First-principles data

Crystal; Symmetry; System; Theory; Remark; Result
ErMoO4F; P2_1/c; F-on-O antisite defect (FO), at (0.31, 0.22, 0.29), Wyckoff 4e, for the growth condition that minimizes the defect's E_f; r2SCAN with HSE06 band edges; further charges may be stable; formation energy with the Fermi level at midgap 0.45 eV
MgNiSi2O6; C2/c; at 300 K; r2SCAN+U; -; "Λ_median of heat-carrying phonons 57 nm; median group velocity of heat-carrying phonons 4.5 km/s; thermal-conductivity-weighted median phonon lifetime 9.8 ps"